At the r2SCAN level, Ca2Ag3Ga [Cm] shows a ρλ along the worst axis of 26.9 ×10⁻¹⁶ Ω m².
At the r2SCAN level, Al1 Cd1 S1 Sb1 [No. 29] shows a density ρ of 4.50 g cm⁻³, an energy above the convex hull of competing phases of 31 meV atom⁻¹ and a cohesive energy (E<sub>coh</sub>) of 3.11 eV atom⁻¹.
According to r2SCAN, a (110) slab of Al1 Os1 [No. 221] (Al1 Os1-terminated, with Al1 Os1 beneath) has a displacement of surface osmium atoms away from the middle of the slab of -0.04 Å and a displacement of surface aluminum atoms away from the middle of the slab of 0.02 Å.
At the r2SCAN level, B11 TiAu [P4/nmm] shows a root-mean-square displacement of Ti along one axis at 0 K of 0.041 Å and a root-mean-square displacement of Au along one axis at 0 K of 0.032 Å.
According to r2SCAN, amorphous Fe72Si14P7Ta7 (remark: a learned potential made the glass; some cells are partly ordered) has a harmonic heat capacity at 100 K of 0.216 J/(g K), a harmonic heat capacity at 150 K of 0.297 J/(g K), a harmonic heat capacity at 200 K of 0.342 J/(g K), a harmonic heat capacity at 250 K of 0.367 J/(g K), a harmonic heat capacity at 300 K of 0.382 J/(g K) and a harmonic heat capacity at 400 K of 0.399 J/(g K).
According to r2SCAN+U, As2 F12 Mn1 [No. 122] has a mean on-site interatomic force constant (IFC) for Mn of 121 N/m, a mean on-site interatomic force constant (IFC) for As of 832 N/m and a mean on-site interatomic force constant (IFC) for F of 190 N/m.
At the r2SCAN level, Al1 Li1 Pt1 Zr1 [No. 216] shows a minimum Li–Al interatomic distance of 2.74 Å, a minimum Li–Zr interatomic distance of 2.74 Å and a minimum Zr–Pt interatomic distance of 2.74 Å.
According to r2SCAN+U+rVV10, Br4 Co1 Rb2 [No. 62] has an energy above hull (E<sub>hull</sub>) of 0.0 meV atom⁻¹ and a density ρ of 3.83 g cm⁻³.
At the r2SCAN level, Y12Ni6Pb [Im-3] shows a V<sub>zz</sub> at the Y nucleus of -4.07 ×10²¹ V/m², a (V<sub>xx</sub> − V<sub>yy</sub>)/V<sub>zz</sub> at the Y site of 0.10, a V<sub>zz</sub> at the Ni nucleus of -5.98 ×10²¹ V/m², a (V<sub>xx</sub> − V<sub>yy</sub>)/V<sub>zz</sub> at the Ni site of 0.86, an absolute value of the nuclear quadrupole coupling constant of nickel of 23.4 MHz and a highest NQR transition frequency for Ni of 13.1 MHz.
According to r2SCAN, Al1 Pd2 Sc1 Sr1 [No. 119] has a bare Drude plasma energy of 3.85 eV, a smallest principal Drude plasma energy ħω_p of 3.57 eV, a ħω of the lowest plasmon of 11.82 eV, a negative of the ratio of the real to the imaginary part of the permittivity at 633 nm of 0.34, an absorptance averaged over the solar spectrum in the opaque limit of 44 % and a T<sub>vis</sub> of a 10 nm film of 36 %.
At the HSE06 level, Li on Zn's site next to interstitial F in InGaZnO4 [P2/m] (an ordered alloy) (remark: Li_Zn–F_i(+2) can rearrange into a lower defect; Li_Zn–F_i can rearrange into a lower defect) shows a double donor level (+/2+) above E<sub>v</sub> of 0.07 eV and a double donor level (+/2+) below E<sub>c</sub> of 2.91 eV.
According to r2SCAN shifted to the HSE06 gap, Gd3 La13 O24 [No. 5] has a direct-transition absorption onset at α = 1 × 10⁴ cm⁻¹ of 5.22 eV, a calculated excess of the optical onset over the energy gap of 0.19 eV, a direct-transition absorption onset at α = 10 × 10⁴ cm⁻¹ of 5.70 eV, a linear absorption coefficient (direct transitions, 589 nm) of 0.00 per μm and a η<sub>max</sub> of an ideal 0.5 μm thick solar cell (direct transitions only) of 0.0 %.